Simulation summary

Formula  Space group  Functional  Fraction of the positive contribution to thermal expansion canceled by modes with negative Grüneisen parameters at room temperature (r2SCAN) [%]  Fully quasi-harmonic mean linear thermal expansivity at room temperature computed with r2SCAN [10⁻⁶/K]
BaZrSi3O9  P-6c2  DFT-r2SCAN  21  3.1
wolframite InTaO4  -  DFT-r2SCAN  3  4.1
La2Al2Sn3  C2/m  DFT-r2SCAN  1  13.4